First-principles data

Calculations on Ag1 Cd1 Y2 (#123) (+2.4% equibiaxial strain in (001)) with r²SCAN yield a lattice constant a of 3.752 Å, a lattice constant c of 7.248 Å, a density of 6.479 g/cm³, a mean distance to the nearest neighbour of 3.194 Å, a shortest distance from Ag to its first shell of neighbours of 3.175 Å and a longest distance from Ag to its first shell of neighbours of 3.175 Å.
With r²SCAN+rVV10, we obtain for As1 Cd1 K4 P1 (#160) a hole mass (in the ab plane) of 2.6 m_e and a hole mass (along c) of 11 m_e.
With r²SCAN+rVV10, we obtain for Pd1 Se5 V1 (#63) a states at the Fermi level per eV per atom of its element (Pd 4d) of 0.16, a states at the Fermi level per eV per atom of its element (V 3d) of 0.26 and a states at the Fermi level per eV per atom of its element (Se 4p) of 0.23.
Calculations on Au3 C6 Cs2 N6 Na1 (#194) with r²SCAN yield a quadrupole coupling size (Na) of 0.310 MHz, a highest NQR line (Na) of 0.155 MHz, a field gradient's asymmetry (C) of 0.00, a field gradient Vzz (N) of -7.87 ×10²¹ V/m² and a field gradient's asymmetry (N) of 0.13.
Calculations on neutral interstitial gold in Al2 Au4 Sr3 (#12) (supercell size: 27 atoms) with r²SCAN yield a density of states within about 0.4 eV of the Fermi level of 0.476 states/eV per atom.
Calculations on Ag1 Ga1 Te3 Zn1 (#8) with r²SCAN+rVV10 and r²SCAN (remark: signs depend on the cell's orientation) yield a piezoelectric strain coefficient (d31) of 0.3 pC/N, a piezoelectric strain coefficient (d32) of 0.5 pC/N, a piezoelectric strain coefficient (d33) of -0.1 pC/N and a piezoelectric strain coefficient (d35) of 0.2 pC/N.
With r²SCAN, we obtain for the O6 Pd2 Ti1 (001) surface (#10) a surface energy of 1.07 J/m².
With r²SCAN+SOC, we obtain for Ru5Cu3 (Amm2) a volume of 12.9 Å³ per atom.